Simulation summary

| compound | symmetry | method | remark | result |
|---|---|---|---|---|
| brannerite-type thorium titanate | - | r2SCAN | - | conventional cell volume 232.0 Å³; number of formula units Z 2; volume per atom 12.89 Å³ |
| Ta4Ge2C3 | P-3m1 | r2SCAN | - | unit cell volume (9 atoms) 118.9 Å³ |
| trigonal tellurium | P3$_1$21 | PET-OMat-S (machine-learned potential) | doubtful: it relaxed to a cell whose proportions differ from the given one's by over 8% | conventional cell volume (3 atoms) 105.5 Å³; volume per atom 35.18 Å³ |
| V$_7$Ge | Pm$\bar{3}$ | PBEsol | - | unit cell volume 104.2 Å³; number of formula units Z 1 |
| Tl2BiP2S7 | C2/c | rev-vdW-DF2 | - | unit-cell volume 2460 Å³; number of atoms in the cell 96; volume per atom 25.62 Å³ |
| AlB2-type scandium diboride | - | r²SCAN+D3(BJ) | - | volume of the unit cell 29.75 Å³; number of atoms in the cell 3 |
| Ru$_4$InSb$_{12}$ | Im$\bar{3}$ | r2SCAN | - | unit cell volume (Z = 2) 820.4 Å³; volume per atom 24.13 Å³ |
| Al$_6$SbAs$_4$P | Cm | SevenNet-0 (machine-learned potential) | - | cell volume 575.1 Å³; number of formula units Z 2 |
| NH4B9N9(BF3)(B2F7) | P1 | r2SCAN | - | unit cell volume (36 atoms) 401.0 Å³; volume per atom 11.14 Å³ |
| SbSeCl | C2/m | r²SCAN+D3(BJ) | - | volume of the conventional unit cell 330.0 Å³; number of formula units Z 4 |
| Ba2RhAuN | P4/mmm | r2SCAN | - | volume of the unit cell 124.8 Å³; number of formula units Z 1 |
| B1 yttrium monoantimonide | - | PBEsol | - | conventional cell volume (8 atoms) 229.0 Å³; volume per atom 28.63 Å³ |
| Cd4PdS4 | P-43m | r2SCAN | - | unit cell volume (9 atoms) 215.0 Å³ |
| Bi$_4$Se$_3$S$_2$Te | Cm | PET-OMat-S+D3(BJ) (machine-learned potential) | - | unit cell volume 567.2 Å³; number of formula units Z 2 |
| CoZrP2 | P4/nmm | r2SCAN | - | volume of the conventional unit cell 114.1 Å³; number of formula units Z 2 |
| NaIn2GaCl4 | P2/m | MACE-MPA-0 (machine-learned potential) | - | unit cell volume 240.9 Å³; number of atoms in the cell 8 |
| ScMgPt$_2$Ga$_2$ | P$\bar{3}$m1 | r2SCAN | - | volume of the conventional unit cell (6 atoms) 100.1 Å³ |
| CdInAlO$_4$ | R3m | PBE+D3(BJ) | - | conventional cell volume (hexagonal axes, 21 atoms) 262.5 Å³; volume per atom 12.50 Å³ |
| Pb$_3$P$_2$S$_8$ | P2$_1$3 | r²SCAN+rVV10 | - | conventional cell volume 1306 Å³; number of atoms in the cell 52 |
| Li | Im-3m | mBEEF | - | unit-cell volume (2 atoms) 38.94 Å³ |
| C$_{16}$H$_{10}$CdN$_4$S$_4$ | C2 | rVV10 | - | unit cell volume 847.6 Å³; number of formula units Z 2 |
| Hf$_2$TiC$_3$ | P$\bar{3}$m1 | PBEsol | - | unit cell volume (Z = 1) 68.80 Å³; volume per atom 11.47 Å³ |
| B2 ScMg | Pm$\bar{3}$m | LDA | - | volume of the unit cell (2 atoms) 43.42 Å³; volume per atom 21.71 Å³ |
| Zr2OsTe2 | P63/mmc | r²SCAN+rVV10 | - | unit cell volume 258.9 Å³; number of atoms in the cell 10; volume per atom 25.89 Å³ |